First-principles data

Sr₂Ag(BO₃)₂ (space group C2/m, no. 12)
functional: r2SCAN meta-GGA
unit cell volume: 277.2 Å³
number of formula units Z: 2
volume per atom: 12.60 Å³

HgIn₄P₄Se (space group R3m, no. 160)
functional: DFT (PBEsol)
volume of the unit cell (hexagonal axes, Z = 3): 779.5 Å³

SrSnAs₂ (space group R3̄m, no. 166)
functional: r2SCAN+rVV10
volume of the unit cell (hexagonal axes): 314.0 Å³
number of atoms in the cell: 12

InN (space group F4̄3m, no. 216)
functional: PET-MAD-S 1.6 (machine-learned potential)
conventional cell volume: 124.7 Å³
number of atoms in the cell: 8

CsUF₆ (space group R3̄, no. 148)
functional: r2SCAN meta-GGA
unit cell volume (hexagonal axes, Z = 3): 462.2 Å³
volume per atom: 19.26 Å³

NbRh₂Al₃ (space group P4/mmm, no. 123)
functional: DFT (PBEsol)
cell volume: 85.28 Å³
number of formula units Z: 1

W₃GeSi₅ (space group Fmm2, no. 42)
functional: SevenNet-l3i5 (machine-learned potential)
volume of the unit cell: 503.9 Å³
number of atoms in the cell: 36
volume per atom: 14.00 Å³

BrCl₂ (space group Cmce, no. 64)
functional: r2SCAN+rVV10
conventional cell volume (Z = 8): 665.3 Å³

SrPtAl₂Si (space group I4mm, no. 107)
functional: PET-OMAD-S (machine-learned potential)
volume of the conventional unit cell (10 atoms): 193.4 Å³

ordered ScAgAl₀.₂₅In₀.₇₅ (space group Imm2, no. 44)
functional: HISS
conventional cell volume (24 atoms): 492.6 Å³

AuCuSn (space group Imm2, no. 44)
functional: DFT-LDA
remark: doubtful: it relaxed to a cell whose proportions differ from the given one's by over 8%
unit cell volume: 108.8 Å³
number of atoms in the cell: 6

C₂₃H₂₅NO₄ (space group P1̄, no. 2)
functional: HSE06+D3(BJ)
remark: doubtful: the cell isn't fully relaxed
unit cell volume (106 atoms): 994.4 Å³
volume per atom: 9.381 Å³

Sc₂SbS₅ (space group C2/m, no. 12)
functional: r2SCAN+rVV10
unit cell volume: 739.8 Å³
number of atoms in the cell: 32

Au₆Si (space group P4/mmm, no. 123)
functional: PET-OMat-S (machine-learned potential)
unit-cell volume: 126.4 Å³
number of atoms in the cell: 7
volume per atom: 18.06 Å³

La₁₁Pd₄Ga₉ (space group Cmmm, no. 65)
functional: r2SCAN meta-GGA
cell volume (Z = 2): 1209 Å³

TaMo₂ (space group I4/mmm, no. 139)
functional: MACE-MPA-0 (machine-learned potential)
unit cell volume (Z = 2): 98.22 Å³

Ba₂CaB₂S₆ (space group C2/m, no. 12)
functional: r2SCAN meta-GGA
unit cell volume (Z = 2): 531.7 Å³

Sr₂MnO₃ (space group Immm, no. 71)
functional: DFT (PBEsol)
conventional cell volume (12 atoms): 170.6 Å³

CoCuAl (space group I4mm, no. 107)
functional: PET-OMat-S (machine-learned potential)
unit-cell volume (Z = 2): 71.65 Å³

HfPt2Au (space group I4/mmm)
functional: PET-OMAD-S (machine-learned potential)
volume of the unit cell (Z = 2): 130.8 Å³
volume per atom: 16.35 Å³

TiW5Al2 (space group P-4m2)
functional: SevenNet-0 (machine-learned potential)
unit cell volume: 125.3 Å³
number of atoms in the cell: 8

ordered CdS₀.₇₅Se₀.₂₅ (space group P3m1, no. 156)
functional: PET-OMAD-S (machine-learned potential)
cell volume (8 atoms): 204.5 Å³
volume per atom: 25.56 Å³

Ir₂CuTa (space group Fm3̄m, no. 225)
functional: r2SCAN+D3(BJ)
unit cell volume (16 atoms): 229.1 Å³
volume per atom: 14.32 Å³

RbSiH3 (space group P21/m)
functional: PET-OMAD-S (machine-learned potential)
unit cell volume: 169.7 Å³
number of atoms in the cell: 10

CsCl-type CsF
functional: DFT (PBEsol)
cell volume: 45.91 Å³
number of formula units Z: 1

ordered GaAl₀.₅In₀.₅AsBi (space group Pm, no. 6)
functional: DFT (PBEsol)
conventional cell volume (8 atoms): 227.2 Å³

BaHfP₂O₈ (space group P3̄m1, no. 164)
functional: MACE-MPA-0 (machine-learned potential)
unit cell volume (Z = 1): 188.1 Å³

HgZn₄Te₄S (space group I4̄, no. 82)
functional: PET-OMAD-S (machine-learned potential)
unit cell volume: 541.0 Å³
number of formula units Z: 2
volume per atom: 27.05 Å³

AgCu₂Al (space group Fm3̄m, no. 225)
functional: PET-OMat-S (machine-learned potential)
conventional cell volume (Z = 4): 224.4 Å³

Li₂SrF₄ (space group I422, no. 97)
functional: r2SCAN meta-GGA
volume of the unit cell: 174.2 Å³
number of formula units Z: 2

BeAl₂Sn₂N₄ (space group R3̄m, no. 166)
functional: r2SCAN+rVV10
cell volume (hexagonal axes): 385.8 Å³
number of formula units Z: 3
volume per atom: 14.29 Å³

YOAt (space group C2/m)
functional: HSE06+D3
cell volume: 615.1 Å³
number of formula units Z: 8